Computed values

r2SCAN+rVV10 gives tetragonal AuBr [P4₂/ncm, no. 138] a layer thickness between outermost nuclei of 4.05 Å, a layer spacing in the crystal of 6.30 Å and a shortest contact between layers of 3.74 Å.

r2SCAN+rVV10 gives Ni2VTe2Se [P21/m] a layer thickness between outermost nuclei of 3.88 Å, a layer spacing in the crystal of 6.78 Å and a shortest contact between layers of 3.70 Å.

r2SCAN+rVV10 gives monoclinic Pd₃NiSe₈ [C2/m, no. 12] a layer thickness between outermost nuclei of 2.72 Å, a layer spacing in the crystal of 4.91 Å and a shortest contact between layers of 3.13 Å.

r2SCAN+U+rVV10 gives monoclinic VTi₂Cl₆ [C2/m, no. 12] a layer thickness between outermost nuclei of 2.83 Å, a layer strain when freed of 0.0 %, a layer spacing in the crystal of 5.80 Å and a shortest contact between layers of 3.65 Å.

r2SCAN+rVV10 gives monoclinic C₁₄H₁₀MnN₆Ni [C2/m, no. 12] a layer thickness between outermost nuclei of 11.04 Å, a layer spacing in the crystal of 7.38 Å and a shortest contact between layers of 2.38 Å.

r2SCAN+rVV10 gives rhombohedral Pt₃Ba₈As [R3̄m, no. 166] a layer thickness between outermost nuclei of 3.33 Å, a layer strain when freed of 0.6 %, a layer spacing in the crystal of 7.50 Å and a shortest contact between layers of 4.93 Å.